Calculated properties

triclinic Hg2SiSeS3 in P1 by WC (remark: doubtful: it includes the strain energy of another functional's geometry) => energy of mixing from Hg2SiS4 and Hg2SiSe4 in the I-4 structure 1.455 meV/atom